PBEsol predicts that Cr₃N₂ (R3̄m, #166) has a B0 of 338 GPa.
r2SCAN+rVV10 predicts that orthorhombic KAuO₂(001) covered by cubic HfN(100) (remark: this method failed a lab check: work of separation) has a separation work of 0.22 J m-2.
r2SCAN+U predicts that NpNi₂Ba₃O₉ (P3̄m1, #164) has an average volume per atom of 13.5 A^3/atom.
r2SCAN predicts that TcAu2Tl5 (I4/mcm) has a largest local moment of 2.05 Bohr magnetons, a Js of 0.13 T, a Fermi-level spin polarization magnitude of 17 % and an energy of the lowest non-ferromagnetic order relative to the ferromagnetic state of 31 meV per magnetic atom.
SCAN gives Al₅GaPAs₅ (P3m1, #156) (ε_biax = +2.4% in the (0001) plane, all other strains zero) a strain energy per atom of 15.17 meV atom⁻¹ and a direction-averaged in-plane stress σip (positive for tension) of 4.264 GPa.
MACE-MPA-0 (machine-learned potential) gives AgPtTi₂ (P4/mmm, #123) an average volume per atom of 16.3 A^3/atom.
r2SCAN with spin–orbit coupling predicts that MnCdCsCl₆ (C2, #5) has a magnetocrystalline anisotropy constant of 0.24 MJ/m³, an anisotropy energy E_ani of 0.42 meV per magnetic atom and a net spin magnetization of 0.16 T.
r2SCAN+rVV10 predicts that the (203̄) face of Ge₃SbTe₆ (P2₁/m, #11) has an E_vac − EF of 4.59 eV.